Calculated properties

| Compound | Symmetry | experiment | Theory | Remark | Result |
|---|---|---|---|---|---|
| Rb₂SrBeI₄Br₂ | Cmc2₁ | - | r²SCAN | - | density ρ 3.69 g/cc; energy above the convex hull of competing phases 36 meV atom⁻¹; atomization energy per atom 3.09 eV atom⁻¹ |
| rocksalt SrO | Fm3̄m | density 5.1 g/cm³ (cubic, 298 K), cohesive energy 240 kcal/mol, or 5.2 eV per atom | r²SCAN | - | density ρ 5.01 g/cc; energy above the convex hull of competing phases -830 meV atom⁻¹; atomization energy per atom 5.29 eV atom⁻¹ |
| ordered CaTe₀.₂₅Se₀.₇₅ | R3m | - | r2SCAN+rVV10 | - | density ρ 2.96 g/cc; energy above the convex hull of competing phases 355 meV atom⁻¹; atomization energy per atom 4.31 eV atom⁻¹ |
| Cu2PdO3 | Cccm | - | r2SCAN+U+rVV10 | - | density ρ 6.95 g/cc; energy above the convex hull of competing phases 0 meV atom⁻¹ |
| amorphous Si₀.₇₈Al₀.₂₂O₀.₅₈N₀.₈₇ | - | - | r2SCAN+rVV10 | a learned potential made the glass | density ρ 2.90 g/cc |
| Lu₂Sc₂Hf₃O₁₂ | P1̄ | - | r²SCAN | - | density ρ 8.40 g/cc; energy above the convex hull of competing phases 11 meV atom⁻¹; atomization energy per atom 7.51 eV atom⁻¹ |
| amorphous Nb₂O₅-TeO₂ (molar ratio 15.6:84.4) | - | - | r2SCAN+rVV10 | a learned potential made the glass | density ρ 5.32 g/cc |
| amorphous ZrO₂-SiO₂-Y₂O₃ (molar ratio 64.2:30.5:5.3) | - | - | r2SCAN+rVV10 | a learned potential made the glass | density ρ 4.50 g/cc |